{"compound": "Ga4Al3P4As3", "space_group": "Imm2", "system": "neutral As-on-Al antisite (site 1 of 3), 28-atom cell", "method": "LDA", "calculated HOMO-LUMO gap [eV]": 0.000}
{"compound": "MnSbSe4", "space_group": "P2/m, no. 10", "system": "at a temperature of 300 K", "method": "r2SCAN+rVV10", "remark": "metallic, and in good metals electrons carry most of the heat; the lattice part leaves out scattering by electrons, so may be too high", "lattice contribution to the thermal conductivity parallel to a [W/(m K)]": 1.2, "κ_lat (b axis) [W/(m K)]": 9.6, "κL along c [W/(m K)]": 8.2}
{"compound": "AgIr(SO4)2", "space_group": "C2/m, no. 12", "system": "C_O center, lattice site 8j, frac. coords. 0.02 0.26 0.29, grown under conditions where the defect forms most readily", "method": "r2SCAN with HSE06 band edges", "formation energy with the Fermi level at midgap [eV]": 4.54}
{"compound": "CsMoOBr3F2", "space_group": "P-1, no. 2", "system": "(001) face", "method": "r2SCAN+rVV10", "surface formation energy [J/m²]": 0.10}
{"compound": "K2IBr", "space_group": "R-3m, no. 166", "method": "r2SCAN+rVV10", "average self-force constant of K [N/m]": 29, "average self-force constant of I [N/m]": 32, "average self-force constant of Br [N/m]": 29}
{"compound": "Cd3TeS2", "space_group": "Fdd2, no. 43", "method": "r2SCAN+rVV10", "dE_g/dP [meV/GPa]": 46.0, "calculated volumetric deformation potential of the energy gap [eV]": -2.52, "calculated volume deformation potential of the minimum direct band gap [eV]": -2.52, "bulk modulus B [GPa]": 54.7}
{"compound": "NaCeSeS", "space_group": "R3m, no. 160", "method": "r2SCAN+rVV10", "magnetic moment per atom [μB/atom]": 0.25}
{"compound": "Sc5Mg2Ir2In", "space_group": "P4/mbm, no. 127", "method": "r2SCAN", "ΔEf [eV atom⁻¹]": -0.55}